Computed values

r2SCAN predicts that Li2BaSiO4 (space group P63cm) (at 300 K) has a κ$_L$,a of 1.3 W/mK, a lattice thermal conductivity along the b axis of 1.3 W/mK and a κ$_L$ along c of 1.0 W/mK.

r2SCAN+rVV10 gives Hf$_3$VS$_8$ (space group C2/m) a Drude plasma frequency of 0.36 eV, a √⟨v_F²⟩ of 1.49 ×10⁵ m/s, a ρ$_{0λ}$ product of 669 ×10⁻¹⁶ Ω m², a minimum plasma frequency of 0.12 eV, a largest principal value of ω$_p$ of 0.45 eV and a figure of merit ρλ along the optimal transport axis of 462 ×10⁻¹⁶ Ω m².

HSE06 gives Mg3Si2O5(OH)4 (space group P31m) a calculated bandgap energy of 6.3 eV.

r2SCAN gives antiperovskite La$_3$PbC a Drude plasma frequency of 2.93 eV, a √⟨v_F²⟩ of 4.37 ×10⁵ m/s and a ρ$_{0λ}$ product of 25.1 ×10⁻¹⁶ Ω m².

r2SCAN+rVV10 gives C$_{13}$H$_9$F$_2$NO (space group P$\bar{1}$) an elastic stiffness constant C$_{24}$ of -0.7 GPa, an elastic stiffness constant C$_{25}$ of 0.6 GPa, an elastic stiffness constant C$_{26}$ of -0.4 GPa, an elastic stiffness constant C$_{34}$ of -9.4 GPa, an elastic stiffness constant C$_{35}$ of 5.2 GPa and an elastic stiffness constant C$_{36}$ of -1.3 GPa.

r2SCAN predicts that Ti4PSe5 (space group C2/m) has a colour parameter L* of 69, an a* of 0.00, a b* of 10 and a C* (CIELAB color) of 10.

LDA predicts that BaSr$_4$O$_5$(010) surface (space group C2/m) (5.5 Å thick layer) has a calculated min. direct gap of 1.078 eV.

r2SCAN gives Cs$_2$Ba$_3$Mo$_3$Re$_2$O$_{20}$ (space group Cc) a ΔH$_f$ of -2.5 eV atom⁻¹.

r2SCAN+rVV10 predicts that AgSbSe$_3$ (space group C2/m) has a nearest-neighbour Se–Se distance of 2.32 angstrom, a NN Ag–Se separation of 2.64 angstrom and a NN Sb–Se separation of 2.73 angstrom.

r2SCAN with HSE06 band edges predicts that a Li dopant on a Zn site (LiZn) in Mg$_3$ZnO$_4$ (space group P$\bar{4}$3m) (remark: further charges may be stable) has a ZPL (e⁻ capture at q = 0) of 2.65 eV, a lattice relaxation energy for electron capture by the 0 charge state of 1.09 eV, an average phonon energy for electron capture in charge state 0 of 57 meV, a Huang–Rhys factor (lower bound) for electron capture in the 0 charge state of 19.0, a classical barrier for nonradiative electron capture in the 0 charge state of 0.56 eV and a peak photon energy emitted if electron capture by the 0 charge state is radiative of 1.57 eV.

r2SCAN predicts that Ca6AgAu3 (space group P21/m) has a V/N of 29 A^3/atom.

r2SCAN gives gamma-TiAl a ⟨ε$_2$^inter⟩ (800–2500 nm) of 28.

r2SCAN+U+rVV10 predicts that CrP$_5$O$_{15}$ (space group P2$_1$/m) has a mean Bader effective charge Q$_B$ of Cr of 2.18 e, a mean Bader effective charge Q$_B$ of P of 3.87 e and a mean Bader effective charge Q$_B$ of O of -1.44 e.

optB88-vdW predicts that a neutral Zn vacancy in CaPt2ZnSi (space group P4/nmm) (30-atom cell, from the pure elements) (remark: doubtful: it includes the strain energy of another functional's geometry) has a ΔE$_f$ of 1.3 eV.

r2SCAN+rVV10 gives CdGa$_2$Te$_2$Se$_2$ (space group C2) an EFG tensor eigenvalue V$_{zz}$ for Cd of -2.97 ×10²¹ V/m², an asymmetry parameter of the electric field gradient at Cd of 0.60, an EFG tensor eigenvalue V$_{zz}$ for Te of -25.8 ×10²¹ V/m², an asymmetry parameter of the electric field gradient at Te of 0.72, an EFG tensor eigenvalue V$_{zz}$ for Se of -19.0 ×10²¹ V/m² and an asymmetry parameter of the electric field gradient at Se of 0.62.

r2SCAN gives Sc$_{12}$Fe$_6$Sn (space group Im$\bar{3}$) a mean atoms-in-molecules (AIM) basin volume for Sc of 14.5 Å³, a mean atoms-in-molecules (AIM) basin volume for Fe of 26.0 Å³ and a mean atoms-in-molecules (AIM) basin volume for Sn of 42.7 Å³.

HSE06 gives RbSrTiBr$_6$ (space group Cc) a maximum magnitude of the atomic-sphere moment μ(Ti) of 0.87 μ_B.

r2SCAN gives Al$_2$IrGd (space group Cmcm) a calculated density of 8.69 g/cm^3, a formation energy ΔE$_{cp}$ relative to the most competing phases of 22 meV per atom, an E$_{coh}$ per atom of 5.47 eV atom⁻¹ and a DOS at E$_F$ of 0.44 per eV per atom.

r2SCAN predicts that Pt3Al5Si (space group C2/c) has an absorption cross section per particle volume (C$_{abs}$/V) for a small sphere immersed in water, 400 to 700 nm of 40 μm²/μm³ and an absorption cross section per particle volume (C$_{abs}$/V) for a small sphere immersed in water, 700 to 1350 nm of 1.8 μm²/μm³.

r2SCAN with spin–orbit coupling predicts that holes in Ag$_2$MgGeSe$_4$ (space group I$\bar{4}$) (remark: The undoped crystal's own electrons and holes change the coefficient by 10 μV/K or more up to 10¹⁸ per cm³ at 900 K, and the second set's often at heavier doping and lower temperature too. Those values hang on the gap, and on giving electrons and holes the same relaxation time. r2SCAN usually makes a gap too narrow. HSE06 gives these bands a gap of 1.54 eV) has a max. power factor/τ (T = 300 K) of 15 ×10¹⁰ W/(m K² s), a max. power factor/τ (T = 600 K) of 32 ×10¹⁰ W/(m K² s) and a max. power factor/τ (T = 900 K) of 42 ×10¹⁰ W/(m K² s).

r2SCAN gives V$_4$MoSb$_4$ (space group I4/m) a calculated bandgap energy of 0.0 eV.

r2SCAN shifted to the HSE06 gap with spin–orbit coupling predicts that CsTlSe$_4$ (space group Cm) has an optical dielectric constant of 32.3, a refractive index n (λ = 589 nm) of 3.12, a zero-frequency electronic birefringence Δn(0) of 5.730, a Δn at 589 nm of 2.751 and a photon energy hν at the 1 per micron onset of direct absorption of 0.32 eV.

PBEsol predicts that Ga$_3$Al$_2$PAs$_4$ (space group R3m) has an average electron effective mass of 0.09 mₑ.

r2SCAN+rVV10 gives NF$_3$(411) surface (space group I$\bar{4}$3m) a γ$_{surf}$ of 0.1 J/m².